crystal & theory & remark & result \\
\hline
CsCl-type HoHg(111) on a monoclinic manganese phosphorus trisulfide (001) substrate & r2SCAN+rVV10 & this method failed a lab check: work of separation & work of separation W$_{sep}$ 1.31 J m-2 \\
scheelite-type SrZnF$_4$(112) on an orthorhombic lead chloride (001) substrate & r2SCAN+rVV10 & - & work of separation W$_{sep}$ 0.55 J m-2; shortest interatomic distance across the interface 2.48 Å; interface dipole barrier 0.11 eV \\
P4/nmm BiOF(001) on Pm-3m BaSnO3(100) & r2SCAN+rVV10 & - & work of separation W$_{sep}$ 0.758 J m-2; shortest interatomic distance across the interface 2.21 Å; interface dipole barrier -0.678 eV \\
Fm-3m Al(111) on I41/a CaZnF4(112) & r2SCAN+rVV10 & this method failed a lab check: work of separation & work of separation W$_{sep}$ 0.739 J m-2 \\
rhombohedral magnesium titanate (0001) on a silica(101) [I$\bar{4}$2d] substrate & r2SCAN+rVV10 & - & work of separation W$_{sep}$ 1.00 J m-2; shortest interatomic distance across the interface 1.61 Å; interface dipole barrier -1.43 eV \\
silica(101) [P4$_1$2$_1$2] on a rhombohedral boron(10$\bar{1}$1) substrate & r2SCAN+rVV10 & - & work of separation W$_{sep}$ 3.46 J m-2; shortest interatomic distance across the interface 1.40 Å; interface dipole barrier 0.457 eV \\
Cmcm VB(010) on Im-3m V(100) & r2SCAN+rVV10 & - & work of separation W$_{sep}$ 7.25 J m-2; shortest interatomic distance across the interface 2.31 Å; work function of VB minus that of V 0.167 eV \\
P63mc GaN(11-20) on Pnnm RuP2(010) & r2SCAN+rVV10 & - & work of separation W$_{sep}$ 2.05 J m-2; shortest interatomic distance across the interface 1.70 Å; interface dipole barrier -0.48 eV \\
P212121 Ag2SiO3(001) on Pnnm FeSe2(010) & r2SCAN+rVV10 & - & work of separation W$_{sep}$ 1.35 J m-2; shortest interatomic distance across the interface 1.97 Å; interface dipole barrier 0.00948 eV \\
cubic copper(I) iodide (110) on a tetragonal InGaAs$_2$(100) [zincblende (110)] substrate & r2SCAN+rVV10 & - & ideal work of separation 0.91 J m-2; shortest interatomic distance across the interface 2.31 Å; interface dipole potential step 0.01 eV \\
Pm-3m LaPb3(111) on Fd-3m Ge(111) & r2SCAN+rVV10 & this method failed a lab check: work of separation & work of separation W$_{sep}$ 1.73 J m-2 \\
hexagonal gallium nitride (11$\bar{2}$0) on a kesterite CZTS(100) substrate, coincidence cell 2 & r2SCAN+rVV10 & - & work of separation W$_{sep}$ 1.04 J m-2; shortest interatomic distance across the interface 1.78 Å; interface dipole barrier -0.785 eV \\
orthorhombic germanium monosulfide (100) on a monoclinic calcium titanium silicate (100) substrate & r2SCAN+rVV10 & - & work of separation W$_{sep}$ 0.45 J m-2; shortest interatomic distance across the interface 2.16 Å; interface dipole barrier 0.50 eV \\
titanium dioxide (100) [P4$_2$/mnm] on a trirutile zinc antimonate (100) substrate & r2SCAN+rVV10 & - & work of separation W$_{sep}$ 2.80 J m-2; shortest interatomic distance across the interface 1.90 Å; interface dipole barrier -0.69 eV \\
L12 ThRh$_3$(100) on a P-AuBr(001) substrate & r2SCAN+rVV10 & this method failed a lab check: work of separation & work of separation W$_{sep}$ 1.13 J m-2 \\
fcc aluminum(110) on a cubic ZrMo$_2$(110) substrate & r2SCAN+rVV10 & - & work of separation W$_{sep}$ 4.17 J m-2; shortest interatomic distance across the interface 2.58 Å; work function of Al minus that of ZrMo$_2$ 0.0762 eV \\
Pm-3m ScF3(110) on R3m BaTiO3(11-20) & r2SCAN+rVV10 & - & work of separation W$_{sep}$ 2.27 J m-2; shortest interatomic distance across the interface 1.99 Å; interface dipole barrier 2.43 eV \\
rutile ruthenium dioxide (100) on a trirutile magnesium tantalate (100) substrate & r2SCAN+rVV10 & this method failed a lab check: work of separation & work of separation W$_{sep}$ 1.02 J m-2 \\
monoclinic InGa$_3$N$_4$(010) [wurtzite (11-20)] on a chalcopyrite magnesium germanium arsenide (100) substrate & r2SCAN+rVV10 & - & work of separation W$_{sep}$ 1.47 J m-2; shortest interatomic distance across the interface 1.88 Å; interface dipole barrier 0.62 eV \\
monoclinic ditellurium pentoxide (100) on a cubic gallium arsenide (111)B substrate & r2SCAN+rVV10 & - & work of separation W$_{sep}$ 1.50 J m-2; shortest interatomic distance across the interface 1.83 Å; interface dipole barrier 2.07 eV \\
tetragonal CoPt(100) on a cubic cobalt disilicide (110) substrate & r2SCAN+rVV10 & - & work of separation W$_{sep}$ 4.33 J m-2; shortest interatomic distance across the interface 2.38 Å; work function of CoPt minus that of CoSi$_2$ -0.284 eV \\
orthorhombic calcium chloride (010) on a cubic barium stannate (100) substrate & r2SCAN+rVV10 & - & work of separation W$_{sep}$ 1.03 J m-2; shortest interatomic distance across the interface 2.42 Å; interface dipole barrier 2.27 eV \\
Pmc21 AlInN2(010) [wurtzite (10-10)] on P4/nmm CaHBr(001), fit 2 & r2SCAN+rVV10 & - & work of separation W$_{sep}$ 0.307 J m-2; shortest interatomic distance across the interface 3.06 Å; interface dipole barrier 0.401 eV \\
trigonal germanium dioxide (10$\bar{1}$0) on a cubic zinc gallate (111) substrate & r2SCAN+rVV10 & - & work of separation W$_{sep}$ 2.34 J m-2; shortest interatomic distance across the interface 1.76 Å \\